First-principles data

CuAgBiF8 (Cm) was studied in v2-sregTM (remark: another spin order may be lower), where its net magnetic moment equals 1.00 μB/formula unit.

Within r²SCAN+rVV10, K2Pt3Sb (P-1) is found to have a net moment of 0.00 μB/formula unit.

K2ScRuO6 (Amm2) was studied in revTPSS (remark: another spin order may be lower), where its total spin moment equals 1.46 μB per formula unit.

Within rev-vdW-DF2, IBr2Cl (Pmma) is found to have a net magnetic moment of 0.00 μB/formula unit.

Within DFT-r2SCAN, Mg6MnN5 (P63/mcm) is found to have a net moment of 0.00 μB/formula unit.

Within r²SCAN+rVV10, BaNb3Te3 (P21/m) is found to have a net moment of 0.00 μB/formula unit.

Y8AgSc7O16(O2)8 (Cm) was studied in DFT-r2SCAN (remark: the magnetic order is undecided), where its magnetic moment equals 2.00 μB per formula unit.

Tl2LaCu3F12 (P-1) was studied in r²SCAN+U, where its total magnetic moment equals 2.00 μB per formula unit.

CsMgNbO4 (F-43m) was studied in DFT-r2SCAN, where its magnetic moment equals 0.00 μB/formula unit.

AcIn3 (Pm-3m) was studied in DFT-r2SCAN, where its magnetic moment equals 0.00 μB/formula unit.

Within r²SCAN+rVV10, Ag3OsI2Br6 (C2/m) is found to have a magnetic moment of 0.00 μB/formula unit.

Within WC, FeCoSn4 (I422) (remark: other calculations of this phase find no net moment) is found to have a net moment of 2.06 μB/formula unit.

Within DFT-HSE06, WTi3O8 (Immm) (remark: another spin order may be lower) is found to have a magnetic moment of 1.99 μB per formula unit.

ZrGa2 (Cmmm) was studied in DFT-r2SCAN, where its net magnetic moment equals 0.00 μB/formula unit.

Within r²SCAN+rVV10, CeNi3 (P63/mmc) is found to have a magnetic moment of 0.00 μB/formula unit.

SmO2H (R-3m) was studied in DFT-r2SCAN (remark: 4f moments left out), where its magnetic moment equals 0.00 μB per formula unit.